r²SCAN gives BaCa3Cu2 (space group Pm) a unit cell volume (6 atoms) of 203.6 Å³.

GGA-PBEsol gives NbTa2W8 (space group C2/m) a cell volume of 354.5 Å³, a number of atoms in the cell of 22 and a volume per atom of 16.11 Å³.

PET-MAD-S 1.6+D3(BJ) (machine-learned potential) predicts that AgInCl4 (space group I-4) has a cell volume V (12 atoms) of 343.2 Å³.

GGA-PBE gives W2CoB2 (space group Immm) a unit cell volume (Z = 2) of 103.5 Å³.